Simulation summary

| Compound | Space group | Theory | Result |
|---|---|---|---|
| MgCdSe2 | P3m1 | DFT (PBEsol) | hole mass (harmonic mean over directions) 0.344 m_e |
| Al5P3As2 | R3m, no. 160 | DFT (PBE) | static dielectric constant 10.8 |